1. AlCuMg (Fmmm, #69): r2SCAN meta-GGA Cu 3d projected DOS at the Fermi level (states/eV per Cu atom) 0.058, Al 3p projected DOS at the Fermi level (states/eV per Al atom) 0.31
2. PtGe4 (P4/nbm): r2SCAN meta-GGA Pt 5d projected DOS at the Fermi level (states/eV per Pt atom) 0.23, Ge 4s projected DOS at the Fermi level (states/eV per Ge atom) 0.093, Ge 4p projected DOS at the Fermi level (states/eV per Ge atom) 0.29
3. CuMgSrGe2 (I-4m2, #119): r2SCAN meta-GGA Sr 4d projected DOS at the Fermi level (states/eV per Sr atom) 0.18, Cu 3d projected DOS at the Fermi level (states/eV per Cu atom) 0.11, Ge 4s projected DOS at the Fermi level (states/eV per Ge atom) 0.020, Ge 4p projected DOS at the Fermi level (states/eV per Ge atom) 0.36
4. ScCu6In6 (Immm): r2SCAN meta-GGA Sc 3d projected DOS at the Fermi level (states/eV per Sc atom) 0.79, Cu 3d projected DOS at the Fermi level (states/eV per Cu atom) 0.066, In 5s projected DOS at the Fermi level (states/eV per In atom) 0.055, In 5p projected DOS at the Fermi level (states/eV per In atom) 0.24
5. Y2IrGa (P21/m): r2SCAN meta-GGA Y 4d projected DOS at the Fermi level (states/eV per Y atom) 0.78, Ir 5d projected DOS at the Fermi level (states/eV per Ir atom) 0.42, Ga 4s projected DOS at the Fermi level (states/eV per Ga atom) 0.053, Ga 4p projected DOS at the Fermi level (states/eV per Ga atom) 0.92
6. InPtPdCa (F-43m, #216): r2SCAN meta-GGA Ca 3d projected DOS at the Fermi level (states/eV per Ca atom) 0.25, Pd 4d projected DOS at the Fermi level (states/eV per Pd atom) 0.23, Pt 5d projected DOS at the Fermi level (states/eV per Pt atom) 0.31, In 5s projected DOS at the Fermi level (states/eV per In atom) 0.089, In 5p projected DOS at the Fermi level (states/eV per In atom) 0.59
7. Zn2CuMgSr2 (Ibam, #72): r2SCAN meta-GGA Sr 4d projected DOS at the Fermi level (states/eV per Sr atom) 0.83, Cu 3d projected DOS at the Fermi level (states/eV per Cu atom) 0.080, Zn 3d projected DOS at the Fermi level (states/eV per Zn atom) 0.005
8. V6CoSi (Pm-3): r2SCAN meta-GGA V 3d projected DOS at the Fermi level (states/eV per V atom) 1.36, Co 3d projected DOS at the Fermi level (states/eV per Co atom) 0.82, Si 3p projected DOS at the Fermi level (states/eV per Si atom) 0.17